Computed values

Within r2SCAN, KNaNbOF<sub>5</sub> (space group P4/nmm) is found to have a ρ of 2.96 g/cc, a formation energy ΔE<sub>cp</sub> relative to the most competing phases of 9 meV per atom and a cohesive energy per atom of 4.97 eV/atom. zirconium titanate (space group I4<sub>1</sub>md) was studied in PBEsol+U, where its electron band mass equals 1.09 m₀.